{"compound": "Rh2BaO6", "space_group": "P-31m, No. 162", "method": "r²SCAN", "volume dependence of the magnetic moment, ∂ln m/∂ln V": 1.44, "B [GPa]": 82.9}
{"compound": "AgSr4N", "space_group": "P2_1/c, No. 14", "method": "r²SCAN", "zz component of the Ag electric-field-gradient tensor in its principal axis system [×10²¹ V/m²]": -5.63, "silver electric field gradient (EFG) asymmetry parameter": 0.69, "zz component of the N electric-field-gradient tensor in its principal axis system [×10²¹ V/m²]": -0.71, "nitrogen electric field gradient (EFG) asymmetry parameter": 0.96, "magnitude of e²qQ/h at the N site [MHz]": 0.349, "highest nuclear quadrupole resonance frequency of nitrogen [MHz]": 0.345}
{"compound": "Ga2CuAuO4", "space_group": "P-6m2, No. 187", "method": "MACE-MPA-0 (machine-learned potential)", "volume [Å^3/atom]": 12}
{"compound": "Al4Ni2PtCo", "space_group": "P4mm, No. 99", "method": "SevenNet-0 (machine-learned potential)", "wavenumber of the lowest-lying optical phonon at the Brillouin zone centre (negative if imaginary) [cm^-1]": 42.32}
{"compound": "MgV3O6", "space_group": "P1", "method": "r2SCAN+U", "shear modulus G [GPa]": 63.1, "Young's modulus E [GPa]": 157, "Poisson's coefficient ν": 0.25, "theoretical density [g/cc]": 4.05, "B [GPa]": 72.3, "elastic anisotropy (universal index)": 2.5}
{"compound": "Zr2Zn3Ga3", "space_group": "Pmmm", "method": "r²SCAN", "shortest Zn–Zn bond length [Å]": 2.79, "closest Zn–Ga contact distance [Å]": 2.81, "closest Zr–Ga contact distance [Å]": 2.82}
{"compound": "NH4V(NH3)O(PO4)", "space_group": "P21", "method": "r2SCAN+U+rVV10", "bulk modulus [GPa]": 47}
{"compound": "Ba2SiTe2S2", "space_group": "P2_1/m, No. 11", "method": "r2SCAN+rVV10 shifted to the HSE06 gap", "calculated onset energy in excess of the band gap Eg [eV]": 0.75, "photon energy hν at the 10 per micron onset of direct absorption [eV]": 3.31, "direct optical absorption coefficient α at λ = 589 nm [per μm]": 0.00, "ideal PCE at 0.5 μm absorber thickness (direct transitions only) [%]": 3.8}
{"compound": "Li2Ba2SbAs", "space_group": "P-6m2", "method": "r2SCAN+rVV10", "calculated spin-orbit-corrected direct band-gap energy [eV]": 1.02}
{"compound": "AlNi2Tb2(011) surface", "space_group": "Immm, No. 71", "system": "spin polarization neglected", "method": "r²SCAN", "electron work function [eV]": 2.9}
{"compound": "Sr2MnAlS5", "space_group": "P1", "method": "r²SCAN", "B/G": 1.77, "compressional wave velocity [km s⁻¹]": 4.97, "S-wave velocity VS [km s⁻¹]": 2.82, "Debye sound velocity vD [km s⁻¹]": 3.14, "ΘD [K]": 331, "amorphous limit of the lattice thermal conductivity [W/m-K]": 0.74}
{"compound": "CuLi2Cs3Te3(001) surface", "space_group": "Cmme, No. 67", "method": "HSE06, as a correction to r2SCAN+rVV10", "surface HSE06-calculated ionization energy (IE) [eV]": 2.13, "EA (HSE06, most stable surface) [eV]": -0.08}
{"compound": "amorphous Si oxynitride with 21% N", "method": "r2SCAN+rVV10", "remark": "a learned potential made the glass", "mass per unit volume [g/cc]": 2.33}
{"compound": "In2BaSe4", "space_group": "Fddd, No. 70", "system": "selenium vacancy (V_Se), Wyck. 32h, x/a = 0.0, y/b = 0.25, z/c = 0.66", "method": "HSE", "remark": "further charges may be stable", "E(2+/0) - E_VBM [eV]": 1.31, "E_CBM - E(2+/0) [eV]": 1.36, "E(0/-) - E_VBM [eV]": 2.49, "E_CBM - E(0/-) [eV]": 0.18}
{"compound": "Ag2HfS3", "space_group": "Cmce", "method": "r²SCAN", "static dielectric constant ε0": 21}
{"compound": "Pt5RhNb6", "space_group": "Immm, No. 71", "method": "r²SCAN", "zz component of the Rh electric-field-gradient tensor in its principal axis system [×10²¹ V/m²]": -2.80, "rhodium electric field gradient (EFG) asymmetry parameter": 0.05}